Computed values

DFT (r2SCAN) gives Ti2Ni2InBi (I-42d) a titanium electric field gradient (Vzz) of -1.64 ×10²¹ V/m², a quadrupole asymmetry parameter for titanium of 0.99, a modulus of the titanium nuclear quadrupole coupling e²Qq/h of 9.79 MHz, a Ti NQR frequency ν_NQR (highest line) of 1.88 MHz, a nickel electric field gradient (Vzz) of 2.90 ×10²¹ V/m² and a quadrupole asymmetry parameter for nickel of 0.94.
DFT (r2SCAN) predicts that CoAl2 (I4/mmm) has a cobalt electric field gradient (Vzz) of -3.42 ×10²¹ V/m², a quadrupole asymmetry parameter for cobalt of 0.00, a modulus of the cobalt nuclear quadrupole coupling e²Qq/h of 34.7 MHz, a Co NQR frequency ν_NQR (highest line) of 7.44 MHz, an aluminum electric field gradient (Vzz) of -0.77 ×10²¹ V/m² and a quadrupole asymmetry parameter for aluminum of 0.00.
r²SCAN+rVV10 gives NaAg2PtCl8 (P2/m) a sodium electric field gradient (Vzz) of 0.56 ×10²¹ V/m², a quadrupole asymmetry parameter for sodium of 0.41, a modulus of the sodium nuclear quadrupole coupling e²Qq/h of 1.41 MHz, a Na NQR frequency ν_NQR (highest line) of 0.727 MHz, a silver electric field gradient (Vzz) of -3.87 ×10²¹ V/m² and a quadrupole asymmetry parameter for silver of 0.09.
DFT (r2SCAN) predicts that Ni6CuAl (P4/mmm) has a copper electric field gradient (Vzz) of -0.44 ×10²¹ V/m², a quadrupole asymmetry parameter for copper of 0.00, a modulus of the copper nuclear quadrupole coupling e²Qq/h of 2.32 MHz, a Cu NQR frequency ν_NQR (highest line) of 1.16 MHz, an aluminum electric field gradient (Vzz) of -0.22 ×10²¹ V/m² and a quadrupole asymmetry parameter for aluminum of 0.00.
r²SCAN+rVV10 gives C16H10CoN12 (C2/m) a cobalt electric field gradient (Vzz) of -12.1 ×10²¹ V/m², a quadrupole asymmetry parameter for cobalt of 0.25, a modulus of the cobalt nuclear quadrupole coupling e²Qq/h of 123 MHz and a Co NQR frequency ν_NQR (highest line) of 26.2 MHz.
DFT (r2SCAN) predicts that ScIr2Zn (P4/mmm) has a scandium electric field gradient (Vzz) of 0.32 ×10²¹ V/m², a quadrupole asymmetry parameter for scandium of 0.00, a modulus of the scandium nuclear quadrupole coupling e²Qq/h of 1.72 MHz, a Sc NQR frequency ν_NQR (highest line) of 0.369 MHz, a zinc electric field gradient (Vzz) of -0.42 ×10²¹ V/m² and a quadrupole asymmetry parameter for zinc of 0.00.
DFT (r2SCAN) predicts that Hf2Ti4Al3N3 (C2/c) has a hafnium electric field gradient (Vzz) of 6.27 ×10²¹ V/m², a quadrupole asymmetry parameter for hafnium of 0.08, a modulus of the hafnium nuclear quadrupole coupling e²Qq/h of 511 MHz and a Hf NQR frequency ν_NQR (highest line) of 109 MHz.
DFT (r2SCAN) gives Mg8Ir2In (C2/m) an indium electric field gradient (Vzz) of -4.26 ×10²¹ V/m², a quadrupole asymmetry parameter for indium of 0.50, a modulus of the indium nuclear quadrupole coupling e²Qq/h of 79.6 MHz and an In NQR frequency ν_NQR (highest line) of 13.0 MHz.
r²SCAN+rVV10 predicts that La3MnS6 (Cmc2_1) has a manganese electric field gradient (Vzz) of -7.27 ×10²¹ V/m², a quadrupole asymmetry parameter for manganese of 0.64, a modulus of the manganese nuclear quadrupole coupling e²Qq/h of 58.0 MHz and a Mn NQR frequency ν_NQR (highest line) of 16.3 MHz.
DFT (r2SCAN) predicts that Hf6CoSi2 (P-62m) has a cobalt electric field gradient (Vzz) of 10.2 ×10²¹ V/m², a quadrupole asymmetry parameter for cobalt of 0.00, a modulus of the cobalt nuclear quadrupole coupling e²Qq/h of 103 MHz, a Co NQR frequency ν_NQR (highest line) of 22.1 MHz, a silicon electric field gradient (Vzz) of 2.63 ×10²¹ V/m² and a quadrupole asymmetry parameter for silicon of 0.00.
DFT (r2SCAN) gives Zr2RuZn3 (R-3m) a zirconium electric field gradient (Vzz) of 5.10 ×10²¹ V/m², a quadrupole asymmetry parameter for zirconium of 0.00, a modulus of the zirconium nuclear quadrupole coupling e²Qq/h of 21.7 MHz, a Zr NQR frequency ν_NQR (highest line) of 6.51 MHz, a ruthenium electric field gradient (Vzz) of 4.59 ×10²¹ V/m² and a quadrupole asymmetry parameter for ruthenium of 0.00.
r²SCAN+rVV10 gives GaSeBr (Pmn2_1) a bromine electric field gradient (Vzz) of 43.5 ×10²¹ V/m², a quadrupole asymmetry parameter for bromine of 0.06, a modulus of the bromine nuclear quadrupole coupling e²Qq/h of 325 MHz and a Br NQR frequency ν_NQR (highest line) of 162 MHz.
DFT (r2SCAN) predicts that AgHg3SbO6 (R-3c) has an oxygen electric field gradient (Vzz) of 9.20 ×10²¹ V/m², a quadrupole asymmetry parameter for oxygen of 0.95, a modulus of the oxygen nuclear quadrupole coupling e²Qq/h of 5.69 MHz and an O NQR frequency ν_NQR (highest line) of 1.52 MHz.
DFT (r2SCAN) gives LuIn3 (Pm-3m) a lutetium electric field gradient (Vzz) of 0.00 ×10²¹ V/m², an indium electric field gradient (Vzz) of 11.8 ×10²¹ V/m², a quadrupole asymmetry parameter for indium of 0.00, a modulus of the indium nuclear quadrupole coupling e²Qq/h of 220 MHz and an In NQR frequency ν_NQR (highest line) of 36.6 MHz.
DFT (r2SCAN) gives Mg8RuIr2 (Immm) a ruthenium electric field gradient (Vzz) of -3.72 ×10²¹ V/m², a quadrupole asymmetry parameter for ruthenium of 0.92, a modulus of the ruthenium nuclear quadrupole coupling e²Qq/h of 41.3 MHz and a Ru NQR frequency ν_NQR (highest line) of 11.1 MHz.
r²SCAN+U gives CrSb(SeO3)4 (P2_1/c) a chromium electric field gradient (Vzz) of 1.16 ×10²¹ V/m², a quadrupole asymmetry parameter for chromium of 0.41, a modulus of the chromium nuclear quadrupole coupling e²Qq/h of 4.20 MHz, a Cr NQR frequency ν_NQR (highest line) of 2.16 MHz, an antimony electric field gradient (Vzz) of -5.48 ×10²¹ V/m² and a quadrupole asymmetry parameter for antimony of 0.36.